Simulation summary

crystal	space group	case	functional	remark	result
ScFeAl2	P4/mmm	(110) surface, 8.3 Å film	PBEsol+DMFT	-	largest lasting moment of a d shell in the paramagnet 2.013 μB; largest instantaneous moment of a d shell 2.364 μB
Y6CO3N2	C2/m	-	r2SCAN meta-GGA	-	volume 14.5 Å³ per atom
Ba4SrTe5	R-3m, rhombohedral	+3.6% strain along [0001], no Poisson relaxation	DFT (PBEsol)	-	energy relative to the unstrained cell 7.819 meV/atom; uniaxial stress, positive in tension 1.697 GPa
C8H12Br2O4	P2_1/c, monoclinic	V_{O} center, Wyckoff position 4e at (0.12, 0.07, 0.11)	r2SCAN+rVV10 with HSE06 band edges	Its formation energy is below zero at every Fermi level, so either the crystal takes up this defect in bulk, or a competing phase that would limit it isn't listed	zero phonon line (hole capture at charge -1) 4.62 eV; relaxation energy (hole capture at charge -1) 1.60 eV; mean phonon energy (hole capture at charge -1) 55 meV; lower bound on the Huang Rhys factor (hole capture at charge -1) 29.2; classical barrier to nonradiative capture (hole capture at charge -1) 1.43 eV; emission peak if radiative (hole capture at charge -1) 3.03 eV
SrCaCr2O8	I-4m2, tetragonal	V_{O}⁰ center (site 2 of 2), 36 atoms/cell	vdW-DF-cx	-	net spin moment of the cell 2 μB; largest spin moment on one atom 1.792 μB
chalcopyrite CuInSe2 (110) surface	-	Se termination above CuIn	r2SCAN meta-GGA	-	surface energy 0.41 J/m²
half-Heusler ScAuSn	-	calculated at 600 K	r2SCAN meta-GGA	-	frequency below which heat is carried in 100 nm grains (50%) 56 cm-1; frequency below which heat is carried in 100 nm grains (90%) 129 cm-1
Ba3Ga3Ge2	Cmcm, orthorhombic	-	r2SCAN meta-GGA	-	interband ε2 (0.5 eV) 16; interband ε2 (0.75 eV) 20; interband ε2 (1 eV) 23; interband ε2 (1.25 eV) 17; interband ε2 (1.5 eV) 17; interband ε2 (2 eV) 15
K2TcOCl5	Pnma	-	r2SCAN+rVV10	-	electron mass (along b) 1.4 m_e; electron mass (along a) 25 m_e
Ca2VO4Cl	Pbcm, orthorhombic	F_{O} center, crystallographic site 8e at (0.21, 0.57, 0.03), synthesis conditions most favoring the defect	r2SCAN with HSE06 band edges	further charges may be stable	formation energy with Fermi level at valence band top (charge +1) -1.92 eV; formation energy with Fermi level at valence band top (charge 0) 1.19 eV
Y6MoO12	R-3, rhombohedral	-	r2SCAN meta-GGA	-	thermal expansion at 300 K (a) 9.6 ppm/K; thermal expansion at 300 K (b) 9.6 ppm/K; thermal expansion at 300 K (c) 7.0 ppm/K
NiPtZn6	Fmmm	-	r2SCAN meta-GGA	-	states at the Fermi level 0.30 per eV per atom
Na2SrZn2S4	C2/m, monoclinic	-	r2SCAN meta-GGA	-	volume 23.5 Å³ per atom
SrZrTeO6	P312, trigonal	-	r2SCAN meta-GGA	-	bulk over shear modulus 2.16; longitudinal sound speed 5.55 km/s; transverse sound speed 2.97 km/s; mean sound speed 3.32 km/s; Debye temperature 402 K; minimum lattice thermal conductivity 1.1 W/(m K)
(VO)2F4·3H2O	C2/c, monoclinic	-	r2SCAN+U+rVV10	-	energy above hull 0.0 meV/atom; density 2.80 g/cm³
Rb2CuAgH4	Fddd, orthorhombic	-	r2SCAN meta-GGA	-	volume 19.0 Å³ per atom
TmPtSi	Pnma, orthorhombic	-	r2SCAN meta-GGA	-	mean interband ε2 from 800 to 2500 nm 21
Li2O	P4_2/mnm, tetragonal	hole transport	r2SCAN+SOC	-	Seebeck coefficient at 300 K (doping 1e+18 per cm³) 614 μV/K; Seebeck coefficient at 300 K (doping 1e+19 per cm³) 416 μV/K; Seebeck coefficient at 300 K (doping 1e+20 per cm³) 225 μV/K; Seebeck coefficient at 300 K (doping 1e+21 per cm³) 78 μV/K
Cs2TlPaS4	P2/m, monoclinic	-	r2SCAN meta-GGA	-	r2SCAN gap without the coupling 1.29 eV
MgZrTeO6	P-31c, trigonal	-	r2SCAN meta-GGA	-	electrons per atom (filled shells, O 2p) 5.0; band centre from the valence band top (filled shells, O 2p) -2.17 eV
In0.8125Al0.1875As/In0.4375Ga0.5625As0.6875Sb0.3125 on InP(001)	-	-	HSE06+SOC	-	electron barrier from the first layer into the second 0.057 eV; hole barrier from the first layer into the second -0.406 eV; calculated first layer's gap 0.751 eV; calculated second layer's gap 0.401 eV
C12H14BiBr5N2	P2_1, monoclinic	-	r2SCAN+rVV10	-	electron density of states mass 4.9 m_e; effective density of conduction states at 300 K 2.7e+20 per cm³; distance to the next conduction band 0.00 eV; hole mass 1.2 m_e; hole density of states mass 2.1 m_e; effective density of valence states at 300 K 7.8e+19 per cm³
Sr2PI	R-3m	on the lattice of Sr2AsI	HSE06 hybrid DFT	-	mean distance to the nearest neighbour 3.197 Å; mean distance from the P site to its 6 nearest neighbours 3.060 Å
ScNiZn4	C2/m, monoclinic	-	r2SCAN meta-GGA	-	permittivity at 633 nm (ε1) -8.2; permittivity at 633 nm (ε2) 19